Computed values

According to r²SCAN, RbCu2F4 [I4_1/a, tetragonal] has a unit cell volume of 430.6 Å³ and a number of atoms in the cell of 28.

According to PBE, α-As has a unit cell volume (hexagonal axes) of 135.0 Å³, a number of atoms in the cell of 6 and a volume per atom of 22.50 Å³.

According to PBEsol, TaNbRu5Pt [Pmm2, orthorhombic] has a unit cell volume of 115.7 Å³ and a number of atoms in the cell of 8.

At the r²SCAN level, CaMg5La4 [P4/mmm, tetragonal] shows a unit cell volume (10 atoms) of 315.7 Å³.

At the HSE06 level, Tl2CdSe2 [Pbam, orthorhombic] shows a unit cell volume (10 atoms) of 329.6 Å³.

At the r²SCAN level, Li2CdZnF6 [R3, rhombohedral] shows a unit cell volume (hexagonal axes) of 329.7 Å³ and a number of formula units Z of 3.

At the r²SCAN level, SrLaPd2As2 [Imm2, orthorhombic] shows a unit cell volume (24 atoms) of 551.1 Å³.

At the MACE-MPA-0+D3(BJ) (machine-learned potential) level, Cs2Pb2STe2 [C2/m, monoclinic] shows a unit cell volume (14 atoms) of 604.6 Å³ and a volume per atom of 43.18 Å³.

At the PET-OMAD-S (machine-learned potential) level, CsLaSi2O6 [P4/mmm] shows a unit cell volume of 107.7 Å³ and a number of atoms in the cell of 10.

At the PET-MAD-S 1.6 (machine-learned potential) level, Sc5RuAl4 [P4/mmm, tetragonal] shows a unit cell volume (Z = 1) of 186.1 Å³.

According to PBEsol, FeGe2SeTe2 [C2/m, monoclinic] has a unit cell volume (12 atoms) of 267.9 Å³ and a volume per atom of 22.32 Å³.

At the EAM (force field) level, Fe3CoNi2 [C2/m, monoclinic] shows a unit cell volume (Z = 4) of 272.6 Å³ and a volume per atom of 11.36 Å³.

According to r2SCAN+U, Cu2Ta2O7 [C2/c, monoclinic] has a unit cell volume (44 atoms) of 597.1 Å³.

According to r2SCAN+D3(BJ), ordered Mg0.5Zn1.5La [P4/mmm, tetragonal] has a unit cell volume of 135.4 Å³ and a number of atoms in the cell of 6.

According to r2SCAN+D3(BJ), Nb2Pt3S6Se4 [P3m1, trigonal] has a unit cell volume (15 atoms) of 303.5 Å³.

At the r2SCAN+rVV10 level, Sc5GeS4 [I4/m, tetragonal] shows a unit cell volume of 364.0 Å³ and a number of formula units Z of 2.

According to PBE+D3(BJ), ordered WSe1.75Te0.25 [P3m1, trigonal] has a unit cell volume of 244.5 Å³, a number of atoms in the cell of 12 and a volume per atom of 20.38 Å³.

According to r²SCAN, Mg2Pd4PbSi [R-3m, rhombohedral] has a unit cell volume (hexagonal axes, 24 atoms) of 391.4 Å³.

According to HSEsol, Mg2HgZnSe2S2 [C2, monoclinic] has a unit cell volume (16 atoms) of 379.2 Å³ and a volume per atom of 23.70 Å³.

At the r²SCAN level, MgHg4SeTe4 [Imm2, orthorhombic] shows a unit cell volume of 673.8 Å³ and a number of formula units Z of 2.

At the LDA level, Cd4Pt2InAl [P-6m2, hexagonal] shows a unit cell volume (8 atoms) of 148.7 Å³ and a volume per atom of 18.59 Å³.

At the optPBE-vdW level, HfSnSe4 [C2/m, monoclinic] shows a unit cell volume (12 atoms) of 326.0 Å³.

At the BEEF-vdW level, cubic Laves phase NbCr2 shows a unit cell volume (Z = 8) of 335.3 Å³.

At the r2SCAN+rVV10 level, Rb4Mg3Hg3Te8 [I222, orthorhombic] shows a unit cell volume of 1285 Å³ and a number of formula units Z of 2.

According to r²SCAN, LiPt2Zn [Fm-3m] has a unit cell volume (Z = 4) of 213.6 Å³ and a volume per atom of 13.35 Å³.

According to LDA, SrMgGaAl2 [Imm2] has a unit cell volume (Z = 2) of 216.4 Å³ and a volume per atom of 21.64 Å³.

At the r²SCAN level, Cr3MnGaAl [P4mm] shows a unit cell volume (Z = 1) of 72.00 Å³.

According to PBEsol, Sc4NiPt3Sb4 [P-43m, cubic] has a unit cell volume (12 atoms) of 244.2 Å³ and a volume per atom of 20.35 Å³.

According to SCAN, B1 CaTe has a unit cell volume (8 atoms) of 260.1 Å³ and a volume per atom of 32.51 Å³.

At the r2SCANh level, BaTaNbO6 [Pc, monoclinic] shows a unit cell volume of 248.2 Å³ and a number of atoms in the cell of 18.

According to PBE, Lu3GeO5N [Cmc2_1, orthorhombic] has a unit cell volume (Z = 4) of 519.6 Å³.

At the r²SCAN level, AgLiZnGeTe4 [I-4, tetragonal] shows a unit cell volume of 479.4 Å³, a number of formula units Z of 2 and a volume per atom of 29.96 Å³.